Calculated properties

[r²SCAN+rVV10] Y4Se3 (R-3m): energy above hull = 22 meV/atom, cohesive energy = 5.37 eV/atom, states at Fermi level = 0.43 per eV per atom, unenhanced Sommerfeld coefficient = 7.00 mJ/(mol K²), density = 5.51 g/cm³
[r2SCAN] Zr₂Ta₄Ga₃C₃ (#15): energy above hull = 0.0 meV/atom, cohesive energy = 6.93 eV/atom, states at Fermi level = 0.28 per eV per atom, unenhanced Sommerfeld coefficient = 7.9 mJ/(mol K²), density = 10.69 g/cm³, formation energy with spin-orbit coupling = -0.718 eV/atom
[r2SCAN] NbRhPt₃ (#63): energy above hull = 5 meV/atom, cohesive energy = 6.37 eV/atom, states at Fermi level = 0.82 per eV per atom, unenhanced Sommerfeld coefficient = 9.70 mJ/(mol K²), density = 16.99 g/cm³, formation energy with spin-orbit coupling = -0.577 eV/atom
[r2SCAN] La₃In₇ (#65): energy above hull = 55 meV/atom, cohesive energy = 3.45 eV/atom, states at Fermi level = 0.57 per eV per atom, unenhanced Sommerfeld coefficient = 13.5 mJ/(mol K²), density = 7.31 g/cm³
[r2SCAN] CoNiPd (#12): energy above hull = 51 meV/atom, cohesive energy = 4.47 eV/atom, states at Fermi level = 0.77 per eV per atom, unenhanced Sommerfeld coefficient = 5.46 mJ/(mol K²), density = 10.15 g/cm³
[r2SCAN] YMgInAl (#47): energy above hull = 51 meV/atom, cohesive energy = 3.38 eV/atom, states at Fermi level = 0.29 per eV per atom, unenhanced Sommerfeld coefficient = 2.68 mJ/(mol K²), density = 4.73 g/cm³
[r2SCAN] Sc2Ge3 (Immm): energy above hull = 54 meV/atom, cohesive energy = 4.60 eV/atom, states at Fermi level = 0.45 per eV per atom, unenhanced Sommerfeld coefficient = 5.30 mJ/(mol K²), density = 5.41 g/cm³
[r2SCAN] Mn₄CoAl₅ (#123): energy above hull = 9 meV/atom, cohesive energy = 3.92 eV/atom, states at Fermi level = 0.36 per eV per atom, unenhanced Sommerfeld coefficient = 8.5 mJ/(mol K²), density = 5.14 g/cm³
[r2SCAN] La₆Ru₃Bi (#11): energy above hull = 66 meV/atom, cohesive energy = 4.93 eV/atom, states at Fermi level = 0.54 per eV per atom, unenhanced Sommerfeld coefficient = 12.8 mJ/(mol K²), density = 7.41 g/cm³, formation energy with spin-orbit coupling = -0.448 eV/atom
[r2SCAN] VPt₄ (#87): energy above hull = 51 meV/atom, cohesive energy = 5.87 eV/atom, states at Fermi level = 1.11 per eV per atom, unenhanced Sommerfeld coefficient = 13.05 mJ/(mol K²), density = 18.61 g/cm³, cohesive energy with spin-orbit coupling = 5.44 eV/atom
[r²SCAN+U] Cu₃MgNi₄O₁₂ (#204): energy above hull = 92 meV/atom, states at Fermi level = 0.18 per eV per atom, unenhanced Sommerfeld coefficient = 8.6 mJ/(mol K²), density = 5.91 g/cm³
[r2SCAN] Sr2Pd6SnAs (R-3m): energy above hull = 87 meV/atom, cohesive energy = 4.07 eV/atom, states at Fermi level = 0.42 per eV per atom, unenhanced Sommerfeld coefficient = 9.8 mJ/(mol K²), density = 7.49 g/cm³, formation energy with spin-orbit coupling = -0.635 eV/atom
[r2SCAN] CuAu₆Sn (#123): energy above hull = 67 meV/atom, cohesive energy = 3.44 eV/atom, states at Fermi level = 0.34 per eV per atom, unenhanced Sommerfeld coefficient = 6.40 mJ/(mol K²), density = 16.13 g/cm³, formation energy with spin-orbit coupling = 0.019 eV/atom
[r²SCAN+rVV10] Zr₂TaS₆ (#12): energy above hull = 36 meV/atom, cohesive energy = 5.87 eV/atom, states at Fermi level = 0.29 per eV per atom, unenhanced Sommerfeld coefficient = 6.21 mJ/(mol K²), density = 4.75 g/cm³, formation energy with spin-orbit coupling = -1.562 eV/atom
[r2SCAN] Sr₂In (#189): energy above hull = 28 meV/atom, cohesive energy = 2.40 eV/atom, states at Fermi level = 0.47 per eV per atom, unenhanced Sommerfeld coefficient = 3.30 mJ/(mol K²), density = 3.94 g/cm³
[r2SCAN] Sc₄IrIn₃ (#123): energy above hull = 5 meV/atom, cohesive energy = 4.50 eV/atom, states at Fermi level = 0.46 per eV per atom, unenhanced Sommerfeld coefficient = 8.64 mJ/(mol K²), density = 7.12 g/cm³, formation energy with spin-orbit coupling = -0.693 eV/atom